Formula	Symmetry	System	Theory	Remark	Result
Y2Ir3CuP4	P-4m2	-	r²SCAN	-	calculated band-gap energy 0.00 eV
La2Mo4O15	P21/c	(001) biaxial strain, ε = -0.5%	optB88-vdW	-	calculated lowest direct bandgap 3.217 eV
ScCoBN	P4/nmm	-	r²SCAN	-	3d-projected local density of states at the Fermi level per eV per scandium atom 0.23; 3d-projected local density of states at the Fermi level per eV per cobalt atom 0.67; 2p-projected local density of states at the Fermi level per eV per boron atom 0.051; 2p-projected local density of states at the Fermi level per eV per nitrogen atom 0.030
MoN	P63/mmc	arsenic at the molybdenum position (As_Mo) (site 1 of 2), 1 out of 16	MVS	-	N(E) within ~0.4 eV of EF 0.372 states/eV per atom
W3Cr4	I4/mmm	-	r²SCAN	-	average W Bader charge -0.32 e; average Cr Bader charge 0.24 e
Li2EuSiS4	I-42m	-	r²SCAN	-	magnetic moment per atom 0.88 μ_B/atom
Y10Ga3Sb3	P-62m	neutral gallium self-interstitial (Ga_i), 32-atom host supercell	r²SCAN	-	N(E) within ~0.4 eV of EF 0.695 states/eV per atom
TlPuSiS4	P-1	-	r2SCAN+rVV10	-	mean atomic volume 24.6 A^3/atom
Ca10V3O12(PO4)3F2	P-6	-	r²SCAN	-	mean energy of the longitudinal polar phonons 55 meV
TiTaAgAl	Pmmm	-	GGA-PBEsol	doubtful: it relaxed to a cell whose proportions differ from the given one's by over 8%	mean atomic volume 16.2 A^3/atom
SiTeS	P21/c	antimony at the silicon position (Sb_Si)	the study of a defect (r2SCAN+rVV10, against HSE06's band edges)	-	defect formation enthalpy at mid-gap EF under the growth conditions most favourable to the defect 1.71 eV
K2Mn2(P2O7)F2	Pbcn	-	r2SCAN+U	-	effective mass of electrons along the crystallographic a axis 0.52 mₑ; electron mass parallel to the c-axis 0.52 mₑ; electron effective mass along b 0.53 mₑ